YbAuHg (space group P-62m)
functional: PET-OMat, quasi-harmonic to first order, on a structure that the potential relaxed and DFT didn't
a-axis CTE at 300 K (MLIP): 7.2 ppm/°C
αb (300 K, MLIP): 7.2 ppm/°C
linear thermal expansion coefficient αc at 300 K calculated with a machine learning interatomic potential: 45.2 ppm/°C